Computed values

intermetallic V3Ga (Cmmm) was studied in DFT (PBE), where its unit cell volume (Z = 2) equals 110.9 Å³.
the ruthenium titanium germanide Ru2TiGe (P4/mmm) was studied in r2SCAN meta-GGA, where its unit cell volume (4 atoms) equals 55.20 Å³.
intermetallic CaLa6Zn5 (Cmmm) was studied in r2SCAN meta-GGA, where its unit cell volume equals 666.5 Å³, its number of formula units Z equals 2 and its volume per atom equals 27.77 Å³.
Within r2SCAN meta-GGA, ordered MoSb0.5P0.5 (Pmn2_1) is found to have a unit cell volume of 136.2 Å³ and a number of atoms in the cell of 8.
α-Ga4GeO8 was studied in r2SCAN meta-GGA, where its unit cell volume (Z = 2) equals 282.1 Å³ and its volume per atom equals 10.85 Å³.
Within r2SCAN meta-GGA, intermetallic LaPdAl (P-6m2) is found to have a unit cell volume of 71.08 Å³ and a number of formula units Z of 1.
LiBePO4 (R3) was studied in r²SCAN0, where its unit cell volume (hexagonal axes) equals 1202 Å³, its number of atoms in the cell equals 126 and its volume per atom equals 9.540 Å³.
Within DFT-LDA, hcp Sn (P63/mmc) is found to have a unit cell volume (2 atoms) of 50.99 Å³ and a volume per atom of 25.49 Å³.
Within r²SCAN+rVV10, the sodium zinc gallium selenide NaZn2GaSe4 (R-3m) is found to have a unit cell volume (hexagonal axes, 24 atoms) of 525.4 Å³.
TiSiC2 (P63mc) was studied in PET-OMAD-S (machine-learned potential), where its unit cell volume (Z = 2) equals 93.06 Å³.
intermetallic NiCuZnAl (P4mm) was studied in r2SCAN meta-GGA, where its unit cell volume equals 48.58 Å³ and its number of formula units Z equals 1.
GaPb3 (Fm-3m) was studied in DFT-LDA, where its unit cell volume (Z = 4) equals 428.1 Å³.
Within r2SCAN meta-GGA, the rhodium ruthenium oxide RhRuO4 (Cmmm) is found to have a unit cell volume (12 atoms) of 124.8 Å³ and a volume per atom of 10.40 Å³.
Ga2MoO6 (P42/mnm) was studied in r²SCAN+rVV10, where its unit cell volume (Z = 2) equals 184.3 Å³ and its volume per atom equals 10.24 Å³.
MgFe2TaO6 (R3) was studied in DFT (PBEsol) (remark: not the ground state), where its unit cell volume (hexagonal axes) equals 320.9 Å³ and its number of atoms in the cell equals 30.
Within SCAN+rVV10, the mercury selenide HgSe (C2) is found to have a unit cell volume (Z = 6) of 323.7 Å³.